DFT results

Calculations on RbCsI$_{2}$O$_{6}$ [Pm] with LDA yield a unit cell volume of 176.2 Å³ and a number of atoms in the cell of 10.
With r²SCAN, we obtain for La$_{3}$Rh$_{2}$ [R$\bar{3}$] a unit cell volume (hexagonal axes) of 1194 Å³ and a number of formula units Z of 9.
Calculations on Ru$_{4}$Hf$_{3}$Si [Im$\bar{3}$m] with r²SCAN yield a unit cell volume (16 atoms) of 249.8 Å³.
With GGA-PBE, we obtain for CeGa$_{6}$ [P4/nbm] a unit cell volume of 279.4 Å³ and a number of formula units Z of 2.
With LDA, we obtain for HgO [F$\bar{4}$3m] a unit cell volume of 137.2 Å³, a number of atoms in the cell of 8 and a volume per atom of 17.15 Å³.
With r²SCAN+D3(BJ), we obtain for Mo$_{4}$S$_{7}$Te [P3m1] a unit cell volume of 224.4 Å³ and a number of atoms in the cell of 12.
With r²SCAN+D4, we obtain for defect chalcopyrite ZnGa$_{2}$S$_{4}$ a unit cell volume of 288.4 Å³ and a number of atoms in the cell of 14.
Calculations on TlHCl$_{2}$ [R$\bar{3}$m] with GGA-PBEsol yield a unit cell volume (hexagonal axes, Z = 3) of 378.4 Å³ and a volume per atom of 31.54 Å³.
Calculations on HgMoF$_{6}$ [R$\bar{3}$] with GGA-PBEsol yield a unit cell volume (hexagonal axes) of 470.6 Å³, a number of formula units Z of 3 and a volume per atom of 19.61 Å³.
Calculations on GaNbO$_{4}$ [I4$_{1}$md] with HSE yield a unit cell volume (24 atoms) of 259.3 Å³ and a volume per atom of 10.81 Å³.
Calculations on K$_{2}$PdV$_{2}$O$_{7}$ [C2/c] with r²SCAN+rVV10 yield a unit cell volume of 737.3 Å³ and a number of atoms in the cell of 48.
With vdW-DF-cx, we obtain for β-quartz GeO$_{2}$ [P6$_{2}$22] a unit cell volume (9 atoms) of 147.3 Å³.
Calculations on BeCd$_{4}$Zn$_{3}$Te$_{8}$ [Pm] with LDA yield a unit cell volume (16 atoms) of 464.5 Å³ and a volume per atom of 29.03 Å³.
Calculations on ZrMo2N3 [P4/nmm] with HISS yield a unit cell volume of 124.8 Å³ and a number of formula units Z of 2.
Calculations on HfZr$_{2}$TiSe$_{8}$ [P$\bar{4}$m2] with PBEsol+U yield a unit cell volume (12 atoms) of 271.9 Å³.
Calculations on Sr$_{2}$ZrNbO$_{6}$ [P4/mmm] with GGA-PBEsol yield a unit cell volume of 135.5 Å³ and a number of formula units Z of 1.